{"formula": "LiNi3AlO5", "sg": "C2/m", "case": "start: r²SCAN", "xc": "DFT (r2SCAN)", "E_g (r2SCAN starting point of G0W0) [eV]": 2.20}